PdSn4 (#125); r2SCAN; nearest-neighbour Pd–Sn distance: 2.81 Å
La2NiAs2 (P63/mmc); r2SCAN; nearest-neighbour Ni–As distance: 2.45 Å; nearest-neighbour La–As distance: 3.06 Å
Pd3Sn2Se2 (#166); r2SCAN; nearest-neighbour Pd–Se distance: 2.46 Å; nearest-neighbour Pd–Sn distance: 2.91 Å; nearest-neighbour Sn–Se distance: 2.95 Å
MgNiCu2 (#139); r2SCAN; nearest-neighbour Mg–Cu distance: 2.60 Å; nearest-neighbour Ni–Cu distance: 2.60 Å